Calculated properties

Calculations on I incorporated on the Se sublattice (I(Se)) in triclinic Mo₂RuSe₄ (space group #2) (crystallographic site 2i, (x, y, z) = (0.28, 0.79, 0.78)) with r²SCAN with HSE06 band edges yield a transition level above valence band (+1/0) of 0.88 eV and a transition level below conduction band (+1/0) of 0.03 eV.